## MgNbZn2 (Fm-3m, no. 225)
HSE12 results
calculated band gap: 0.00 eV

## Ca2LaIr2 (Immm, no. 71)
r2SCAN meta-GGA results
states at the Fermi level: 0.48 per eV per atom

## film of a-B2Ca2O5 on 4H-SiC
dielectric-dependent PBE0 results
remark: a learned potential made the glass
calculated insulator gap: 7.25 eV

## CsRbCd2As2 (P-3m1, no. 164)
r2SCAN meta-GGA results
volume: 33.8 Å³ per atom